With PET-OMat-S (machine-learned potential), we obtain for hexagonal zirconium ruthenium phosphide a cell volume (9 atoms) of 138.1 Å³.
Calculations on BaPPd$_{2}$Sb (P4mm, tetragonal) with rVV10 yield a cell volume (Z = 1) of 120.5 Å³.
With HSE06 hybrid DFT, we obtain for Zr3O3N2 (Cmcm) a cell volume (32 atoms) of 454.1 Å³ and a volume per atom of 14.19 Å³.
Calculations on AsIn$_{5}$N$_{2}$P$_{2}$ (Imm2, orthorhombic) with r2SCAN meta-GGA yield a cell volume (20 atoms) of 430.8 Å³.